Computed values

AM05 gives tetragonal Al1 Ga2 Sb3 [#119] a unit cell volume of 352.6 Å³ and a number of formula units Z of 2.
r2SCAN+rVV10 gives rhombohedral Sb4 Sc5 Se1 [#166] a unit cell volume (hexagonal axes) of 723.9 Å³, a number of atoms in the cell of 30 and a volume per atom of 24.13 Å³.
PET-OMAD-S (machine-learned potential) gives A15 V3Pb a unit cell volume of 122.0 Å³ and a number of atoms in the cell of 8.
SCAN predicts that tetradymite-type Sb2Te2Se [R-3m] has a unit cell volume (hexagonal axes) of 472.8 Å³ and a number of formula units Z of 3.
r2SCAN+rVV10 predicts that monoclinic Ge1 K1 La1 S4 [#4] has a unit cell volume (Z = 2) of 366.7 Å³ and a volume per atom of 26.19 Å³.
r2SCAN+D3(BJ) gives rhombohedral F2 I1 La1 [#166] a unit cell volume (hexagonal axes, Z = 6) of 529.7 Å³.
PET-MAD-S 1.6 (machine-learned potential) gives Cd4HgS3Se2 [R3m] a unit cell volume (hexagonal axes) of 806.3 Å³ and a number of formula units Z of 3.
PBEsol gives Ag8CuSn3 [P3m1] a unit cell volume of 223.5 Å³ and a number of atoms in the cell of 12.
LDA gives monoclinic As2 Ga3 In1 P1 Sb1 [#6] a unit cell volume of 194.4 Å³ and a number of formula units Z of 1.
PBEsol gives Mg5Cu [P-62m] a unit cell volume of 117.2 Å³ and a number of atoms in the cell of 6.
PBEsol gives tetragonal Ag3 Ca8 Zn1 [#89] a unit cell volume of 356.5 Å³ and a number of formula units Z of 1.
MACE-MPA-0 (machine-learned potential) gives monoclinic Al1 As4 Ga1 In2 [#6] a unit cell volume of 213.1 Å³ and a number of formula units Z of 1.
PBEsol predicts that tetragonal In4 Sb1 Sn1 [#99] has a unit cell volume (6 atoms) of 161.3 Å³ and a volume per atom of 26.88 Å³.
r2SCAN+SOC predicts that tetragonal Au4 La5 Li2 Y1 [#107] has a unit cell volume of 654.2 Å³ and a number of formula units Z of 2.
PBEsol gives hexagonal Sb1 Zn7 [#187] a unit cell volume (8 atoms) of 133.1 Å³.
r2SCAN+rVV10 gives tetragonal Cs1 I2 [#139] a unit cell volume of 621.8 Å³ and a number of atoms in the cell of 12.
HSE06 gives rhombohedral calcium hafnium oxide [#161] a unit cell volume (hexagonal axes) of 391.1 Å³, a number of atoms in the cell of 30 and a volume per atom of 13.04 Å³.
r2SCAN+rVV10 predicts that trigonal Mg1 Pb2 Se3 [#164] has a unit cell volume (6 atoms) of 156.4 Å³.
PBE gives trigonal Cd2 P2 Sr1 [#164] a unit cell volume of 121.6 Å³ and a number of atoms in the cell of 5.
HSE06 predicts that Ag2In2SeS3 [C2] has a unit cell volume of 409.4 Å³ and a number of formula units Z of 2.
LDA gives TiMoCoAl5 [P4/mmm] a unit cell volume (Z = 1) of 112.1 Å³.
HSE06 gives tetragonal Au1 K1 Te2 [#127] a unit cell volume (Z = 2) of 278.4 Å³.
r2SCAN+rVV10 predicts that monoclinic Nb4 S1 Ta1 Te3 [#8] has a unit cell volume (Z = 2) of 366.1 Å³ and a volume per atom of 20.34 Å³.
PBE gives cubic zirconium oxide sulfide [#198] a unit cell volume (Z = 4) of 189.5 Å³.
PBEsol gives RbNaMg2F6 [I4mm] a unit cell volume of 256.0 Å³ and a number of formula units Z of 2.
PET-MAD-S 1.6 (machine-learned potential) predicts that cubic calcium dichloride [#225] has a unit cell volume (12 atoms) of 300.8 Å³ and a volume per atom of 25.07 Å³.
PET-OMat-S (machine-learned potential) predicts that orthorhombic Pd1 Ta3 [#65] has a unit cell volume (8 atoms) of 139.1 Å³.
PBE predicts that tetragonal stannic sulfide [#122] has a unit cell volume of 369.5 Å³ and a number of atoms in the cell of 12.
r2SCAN+U+rVV10 gives RbMnWBr6 [P-6m2] a unit cell volume (Z = 2) of 618.5 Å³.
PBEsol+D3(BJ) predicts that Ca4Bi2S [Fmmm] has a unit cell volume of 829.4 Å³ and a number of formula units Z of 4.
r2SCAN gives tetragonal Mn2 Pd1 [#139] a unit cell volume of 89.28 Å³ and a number of atoms in the cell of 6.
MEAM (force field) predicts that L11 CoPt [R-3m] has a unit cell volume (hexagonal axes, 6 atoms) of 81.72 Å³ and a volume per atom of 13.62 Å³.